First-principles data

DFT (r2SCAN) gives HfPd5Al4 (space group P4/mmm) a mean Bader basin volume V_Bader of Hf of 14.7 Å³, a mean Bader basin volume V_Bader of Pd of 21.6 Å³ and a mean Bader basin volume V_Bader of Al of 6.6 Å³. r²SCAN+rVV10 gives K5AgI6 (space group C2/m) a mean Bader basin volume V_Bader of K of 22.5 Å³, a mean Bader basin volume V_Bader of Ag of 23.1 Å³ and a mean Bader basin volume V_Bader of I of 57.1 Å³. DFT (r2SCAN) gives LiTh2Ir4Si3 (space group P-4m2) a mean Bader basin volume V_Bader of Li of 2.9 Å³, a mean Bader basin volume V_Bader of Th of 20.4 Å³, a mean Bader basin volume V_Bader of Ir of 23.4 Å³ and a mean Bader basin volume V_Bader of Si of 11.6 Å³. DFT (r2SCAN) predicts that Pd8Ge2Sb (space group C2/m) has a mean Bader basin volume V_Bader of Pd of 16.3 Å³, a mean Bader basin volume V_Bader of Ge of 12.3 Å³ and a mean Bader basin volume V_Bader of Sb of 17.9 Å³. DFT (r2SCAN) gives Nb2Rh2SnGe (space group Pm) a mean Bader basin volume V_Bader of Nb of 15.1 Å³, a mean Bader basin volume V_Bader of Rh of 20.6 Å³, a mean Bader basin volume V_Bader of Sn of 21.1 Å³ and a mean Bader basin volume V_Bader of Ge of 18.6 Å³. DFT (r2SCAN) gives Ba2YB18 (space group P4/mmm) a mean Bader basin volume V_Bader of Ba of 21.5 Å³, a mean Bader basin volume V_Bader of Y of 15.6 Å³ and a mean Bader basin volume V_Bader of B of 9.1 Å³. r²SCAN+rVV10 gives C14H14Cl2FeN3O3 (space group P-1) a mean Bader basin volume V_Bader of N of 12.5 Å³, a mean Bader basin volume V_Bader of H of 5.9 Å³, a mean Bader basin volume V_Bader of Fe of 8.7 Å³, a mean Bader basin volume V_Bader of C of 9.3 Å³, a mean Bader basin volume V_Bader of O of 15.5 Å³ and a mean Bader basin volume V_Bader of Cl of 34.3 Å³. r²SCAN+U gives Zn2GaV3O8 (space group R-3) a mean Bader basin volume V_Bader of Zn of 10.7 Å³, a mean Bader basin volume V_Bader of Ga of 6.9 Å³, a mean Bader basin volume V_Bader of V of 7.8 Å³ and a mean Bader basin volume V_Bader of O of 12.0 Å³. DFT (r2SCAN) gives Th2Hg (space group I4/mcm) a mean Bader basin volume V_Bader of Th of 30.7 Å³ and a mean Bader basin volume V_Bader of Hg of 27.5 Å³. DFT (r2SCAN) predicts that CsNaRe2O8 (space group P-3m1) has a mean Bader basin volume V_Bader of Cs of 35.6 Å³, a mean Bader basin volume V_Bader of Na of 8.3 Å³, a mean Bader basin volume V_Bader of Re of 12.4 Å³ and a mean Bader basin volume V_Bader of O of 20.0 Å³. DFT (r2SCAN) predicts that Ti5C4N (space group Immm) has a mean Bader basin volume V_Bader of Ti of 7.7 Å³, a mean Bader basin volume V_Bader of C of 12.4 Å³ and a mean Bader basin volume V_Bader of N of 11.6 Å³. DFT (r2SCAN) predicts that Ti4Rh3Ir (space group P4/mmm) has a mean Bader basin volume V_Bader of Ti of 9.4 Å³, a mean Bader basin volume V_Bader of Rh of 19.7 Å³ and a mean Bader basin volume V_Bader of Ir of 21.1 Å³. DFT (r2SCAN) gives Sc6GaP2S3 (space group C2/m) a mean Bader basin volume V_Bader of Sc of 10.9 Å³, a mean Bader basin volume V_Bader of Ga of 28.0 Å³, a mean Bader basin volume V_Bader of P of 26.9 Å³ and a mean Bader basin volume V_Bader of S of 25.6 Å³. DFT (r2SCAN) gives W2Ir9Pt (space group P4/mmm) a mean Bader basin volume V_Bader of W of 11.7 Å³, a mean Bader basin volume V_Bader of Ir of 15.0 Å³ and a mean Bader basin volume V_Bader of Pt of 15.2 Å³. r²SCAN+rVV10 predicts that TlInF2 (space group P4mm) has a mean Bader basin volume V_Bader of Tl of 28.7 Å³, a mean Bader basin volume V_Bader of In of 24.2 Å³ and a mean Bader basin volume V_Bader of F of 13.9 Å³. DFT (r2SCAN) gives AcFeN2 (space group P3121) a mean Bader basin volume V_Bader of Fe of 10.3 Å³, a mean Bader basin volume V_Bader of Ac of 22.8 Å³ and a mean Bader basin volume V_Bader of N of 15.1 Å³. DFT (r2SCAN) gives Ni2PtSn (space group Fm-3m) a mean Bader basin volume V_Bader of Ni of 11.1 Å³, a mean Bader basin volume V_Bader of Pt of 18.1 Å³ and a mean Bader basin volume V_Bader of Sn of 15.0 Å³. DFT (r2SCAN) predicts that Ni15Zn4Ga (space group P4/mmm) has a mean Bader basin volume V_Bader of Ni of 11.2 Å³, a mean Bader basin volume V_Bader of Zn of 10.4 Å³ and a mean Bader basin volume V_Bader of Ga of 10.9 Å³. DFT (r2SCAN) predicts that Ni4Al3Si (space group R3) has a mean Bader basin volume V_Bader of Ni of 16.1 Å³, a mean Bader basin volume V_Bader of Al of 5.5 Å³ and a mean Bader basin volume V_Bader of Si of 12.9 Å³. DFT (r2SCAN) predicts that body-centered orthorhombic beryllium dihydride has a mean Bader basin volume V_Bader of Be of 2.0 Å³ and a mean Bader basin volume V_Bader of H of 10.7 Å³. DFT (r2SCAN) gives Sc2Pt2GeSi3 (space group Cm) a mean Bader basin volume V_Bader of Sc of 10.8 Å³, a mean Bader basin volume V_Bader of Pt of 22.9 Å³, a mean Bader basin volume V_Bader of Ge of 18.4 Å³ and a mean Bader basin volume V_Bader of Si of 15.0 Å³. r²SCAN+rVV10 gives CdSb2F8 (space group C2/m) a mean Bader basin volume V_Bader of Cd of 14.4 Å³, a mean Bader basin volume V_Bader of Sb of 17.8 Å³ and a mean Bader basin volume V_Bader of F of 14.6 Å³. DFT (r2SCAN) predicts that NbRhPt4 (space group Cmmm) has a mean Bader basin volume V_Bader of Nb of 11.3 Å³, a mean Bader basin volume V_Bader of Rh of 14.2 Å³ and a mean Bader basin volume V_Bader of Pt of 16.5 Å³. DFT (r2SCAN) gives La3ZnAl2 (space group P4/mmm) a mean Bader basin volume V_Bader of La of 25.5 Å³, a mean Bader basin volume V_Bader of Zn of 26.8 Å³ and a mean Bader basin volume V_Bader of Al of 30.2 Å³. DFT (r2SCAN) gives Hf3P2 (space group Pnma) a mean Bader basin volume V_Bader of Hf of 15.3 Å³ and a mean Bader basin volume V_Bader of P of 21.8 Å³. r²SCAN+rVV10 gives C10H14B2Cl4N2O4Pt (space group P-1) a mean Bader basin volume V_Bader of Cl of 28.8 Å³. DFT (r2SCAN) gives V2Mn3Al3 (space group Immm) a mean Bader basin volume V_Bader of V of 12.6 Å³, a mean Bader basin volume V_Bader of Mn of 16.3 Å³ and a mean Bader basin volume V_Bader of Al of 12.1 Å³. r²SCAN+rVV10 predicts that C24H26Cl14N4Si (space group C2/m) has a mean Bader basin volume V_Bader of N of 12.5 Å³, a mean Bader basin volume V_Bader of H of 6.1 Å³, a mean Bader basin volume V_Bader of Si of 3.5 Å³, a mean Bader basin volume V_Bader of C of 10.5 Å³ and a mean Bader basin volume V_Bader of Cl of 31.6 Å³. DFT (r2SCAN) gives Ca2RhTiO6 (space group P21/c) a mean Bader basin volume V_Bader of Ca of 11.2 Å³, a mean Bader basin volume V_Bader of Rh of 10.6 Å³, a mean Bader basin volume V_Bader of Ti of 6.7 Å³ and a mean Bader basin volume V_Bader of O of 12.0 Å³. r²SCAN+U gives Na3Mn(BO3)(PO4) (space group P21/m) a mean Bader basin volume V_Bader of Na of 8.7 Å³, a mean Bader basin volume V_Bader of Mn of 8.3 Å³, a mean Bader basin volume V_Bader of B of 1.8 Å³, a mean Bader basin volume V_Bader of P of 2.8 Å³ and a mean Bader basin volume V_Bader of O of 16.4 Å³. DFT (r2SCAN) predicts that ThGa (space group Pnma) has a mean Bader basin volume V_Bader of Th of 27.7 Å³ and a mean Bader basin volume V_Bader of Ga of 24.0 Å³. DFT (r2SCAN) predicts that Cr4As3 (space group Cm) has a mean Bader basin volume V_Bader of Cr of 11.7 Å³ and a mean Bader basin volume V_Bader of As of 22.3 Å³.